TmCuPb (P63mc) | HSE | undoped thermopower at room temperature with ∇T along a: -10 μV K⁻¹ | undoped thermopower at 600 K with ∇T along a: -19 μV K⁻¹ | undoped thermopower at 900 K with ∇T along a: -27 μV K⁻¹ | S_c (undoped, 300 K): -9 μV K⁻¹ | S_c (undoped, 600 K): -17 μV K⁻¹ | S_c (undoped, 900 K): -23 μV K⁻¹
BaMg3Sn2 (C2/m) | r2SCAN+SOC (remark: The undoped crystal's own electrons and holes change the coefficient by 10 μV/K or more up to 10²¹ per cm³ at 300 K, up to 10²¹ at 600 K and up to 10²¹ at 900 K, and the second set's often at heavier doping and lower temperature too. Those values hang on the overlap, and on giving electrons and holes the same relaxation time. r2SCAN can close a real gap. HSE06 gives these bands no gap) | undoped Seebeck coefficient along the third-best conducting direction at room temperature: 10 μV K⁻¹ | undoped Seebeck coefficient along the third-best conducting direction at 600 K: 28 μV K⁻¹ | undoped Seebeck coefficient along the third-best conducting direction at 900 K: 32 μV K⁻¹
KBiS2 (R-3m) | r2SCAN+SOC (remark: The undoped crystal's own electrons and holes change the coefficient by 10 μV/K or more up to 10¹⁸ per cm³ at 900 K, and the second set's often at heavier doping and lower temperature too. Those values hang on the gap, and on giving electrons and holes the same relaxation time. r2SCAN usually makes a gap too narrow. HSE06 gives these bands a gap of 1.54 eV) | intrinsic thermopower at 900 K: -415 μV K⁻¹
Cu2MgSe2 (R-3m) | HSE06+SOC | undoped thermopower at 900 K with ∇T along a: -530 μV K⁻¹ | S_c (undoped, 900 K): -467 μV K⁻¹